Computed values

We ran r2SCAN+rVV10 on NaLuS2(10-14) on a KLuS2(10-11) substrate, coincidence cell 2 and found that its work of separation W_sep is 0.460 J/m², its d_min (film–substrate) is 2.64 Å and its interface dipole barrier is 0.595 eV. We ran r2SCAN with HSE06 band edges on a B substitutional on C (B_C) in orthorhombic Al4CO4 (Cmc21, No. 36) (remark: further charges may be stable) and found that its donor level (+1/0) above Ev is 1.38 eV, its donor level (+1/0) below Ec is 3.80 eV, its acceptor level (0/-1) above Ev is 2.83 eV and its acceptor level (0/-1) below Ec is 2.35 eV. We ran DFT (r2SCAN) on Hf6Al6N (Fd-3m) and found that its R at λ = 450 nm is 52 %, its R at λ = 550 nm is 51 %, its R at λ = 633 nm is 49 % and its R at λ = 650 nm is 50 %. When orthorhombic GdRu2CP (Cmcm, No. 63) is calculated with DFT (r2SCAN), the formation enthalpy is -0.75 eV/atom. When triclinic Mn2VS4 (P-1, No. 2) (at 300 K) is calculated with DFT (r2SCAN), the 100 × F_cubic/F_harmonic at classical thermal displacements is 19, the percentage contribution of four-phonon processes to the scattering of heat-carrying phonons is 9 and the percentage of κ_lat carried by phonon coherences is 2. We ran DFT (r2SCAN) on orthorhombic Ac2O3 (Cmcm, No. 63) (temperature: 300) and found that its phonon thermal conductivity along the c axis at 300 K from r2SCAN Boltzmann transport calculations is 2.45 W/m·K. We ran hybrid DFT (HSE06) on BaN6 (Fddd) and found that its calculated bandgap energy is 4.96 eV. We ran DFT (r2SCAN) on tetragonal Ni2Pd5Zn (I4/mmm, No. 139) and found that its magnetic moment per atom is 0.39 Bohr magnetons per atom. When a Li substitutional on Ca (Li_Ca) in double perovskite Ca2ScSbO6 is calculated with hybrid DFT (HSE06) (remark: further charges may be stable), the donor level (+1/0) above Ev is 0.47 eV, the donor level (+1/0) below Ec is 5.32 eV, the acceptor level (0/-1) above Ev is 0.76 eV and the acceptor level (0/-1) below Ec is 5.02 eV. When monoclinic Cu4BeZnGe2Se6Te2 (Pm, No. 6) (-1.6% biaxial strain in the (001) plane) is calculated with DFT (PBEsol), the average volume per atom is 21.5 Å³ per atom. When orthorhombic Ag3(NO3)2(N3) (Cmc21, No. 36) is calculated with DFT (r2SCAN), the Fröhlich α (electrons) is 6.19 and the average LO phonon energy is 22 meV. We ran DFT (r2SCAN) on cubic RhPdCuZn (F-43m, No. 216) and found that its minimum Pd–Cu interatomic distance is 2.58 Å, its minimum Pd–Zn interatomic distance is 2.58 Å and its minimum Rh–Cu interatomic distance is 2.58 Å. We ran BLYP on MgHg2Te3 (P-3m1) and found that its formation enthalpy is -0.41 eV/atom. We ran DFT (PBEsol) on monoclinic Cd5ZnS2Te4 (Cm, No. 8) and found that its calculated bandgap energy is 0.47 eV. When Ti9Zn3CN2 (P-3m1) is calculated with optPBE-vdW, the average DOS within approximately ±0.4 eV of the Fermi level is 0.681 states/eV per atom. When Fr2PdI2Cl4 (I4/mmm) is calculated with r2SCAN+rVV10, the principal EFG component Vzz at the Cl site is 19.9 ×10²¹ V/m², the Cl quadrupolar asymmetry parameter ηQ is 0.06, the abs(CQ) for Cl is 39.2 MHz and the frequency of the uppermost Cl NQR line is 19.6 MHz. We ran DFT (r2SCAN) on rhombohedral BaRhCu2 (R-3m, No. 166) and found that its average volume per atom is 21.6 Å³ per atom. When hexagonal La2YMg6 (P6/mmm, No. 191) is calculated with DFT (r2SCAN), the optical dielectric constant (real part, 633 nm) is -12 and the ε2 at 633 nm is 18. When a (11-1)-oriented surface of monoclinic Ba(BF4)2 (C2/m, No. 12) (terminated by 2 F, with F beneath, from the bulk band edges) is calculated with hybrid DFT (HSE06), the surface ionization potential is 10.88 eV. When Sb2Te(0001) on a KLuS2(10-11) substrate is calculated with r2SCAN+rVV10 (remark: this method failed a lab check: work of separation), the work of separation W_sep is 0.24 J/m². We ran r2SCAN + spin-orbit coupling on rhombohedral CsKO (R3m, No. 160) and found that its Eg (r2SCAN+SOC) is 1.81 eV. We ran r2SCAN+rVV10 on monoclinic C15H10F5NO (Cc, No. 9) and found that its average volume per atom is 10.0 Å³ per atom. We ran DFT (r2SCAN) on monoclinic Ti4Pd2In5 (P2/m, No. 10) and found that its maximum ρλ over the transport axes is 82.3 ×10⁻¹⁶ Ω m². When Li2S (Pnma) (at 300 K) is calculated with DFT (r2SCAN), the upper cut-off frequency enclosing 50% of the integrated spectral thermal conductivity κ(ω) for 100 nm grains is 87 cm-1 and the upper cut-off frequency enclosing 90% of the integrated spectral thermal conductivity κ(ω) for 100 nm grains is 243 cm-1. We ran r2SCAN+rVV10 on triclinic C16H15Br3S2 (P-1, No. 2) and found that its avg. Bader vol. (C) is 9.4 Å³, its avg. Bader vol. (H) is 6.9 Å³, its avg. Bader vol. (S) is 24.4 Å³ and its avg. Bader vol. (Br) is 36.0 Å³. When orthorhombic Ba2CeMnS5 (Cmc21, No. 36) is calculated with hybrid DFT (HSE06), the calculated bandgap energy is 1.52 eV. When orthorhombic LiCmTi2O6 (Pmc21, No. 26) is calculated with DFT (r2SCAN), the abs(ms) on Cm (SOC) is 6.20 μ_B. We ran hybrid DFT (HSE06) on rhombohedral Ag3SeF (R3, No. 146) and found that its calculated bandgap energy is 1.19 eV. We ran DFT (r2SCAN) on ScPt4ZnGa2 (P4/mmm) and found that its imaginary dielectric function ε2 (interband only) at 0.5 eV is 26, its imaginary dielectric function ε2 (interband only) at 0.75 eV is 20, its imaginary dielectric function ε2 (interband only) at 1 eV is 20, its imaginary dielectric function ε2 (interband only) at 1.25 eV is 25, its imaginary dielectric function ε2 (interband only) at 1.5 eV is 21 and its imaginary dielectric function ε2 (interband only) at 2 eV is 14. When trigonal PtSn4S10 (P-3m1, No. 164) is calculated with rev-vdW-DF2, the direction-averaged hole mass mh (harmonic mean) is 2.069 m0. We ran HSE06 + spin-orbit coupling on holes in AuPO4 (C2/c) and found that its Seebeck coefficient α for a doping density of 1e+18/cm³ at 600 K is 813 μV K⁻¹, its Seebeck coefficient α for a doping density of 1e+19/cm³ at 600 K is 615 μV K⁻¹, its Seebeck coefficient α for a doping density of 1e+20/cm³ at 600 K is 416 μV K⁻¹ and its Seebeck coefficient α for a doping density of 1e+21/cm³ at 600 K is 216 μV K⁻¹. When Ta3B4 on an InGaAs2(110) substrate is calculated with DFT (r2SCAN), the specific interface energy γi is 1.94 J/m².